Computed values

compound, theory, adsorption energy E_ads of CO calculated using HSE06 with the D4 dispersion correction [eV]
red ZnP2(001), the study of adsorption in HSE06+D4 (starting from r2SCAN's structures), -0.47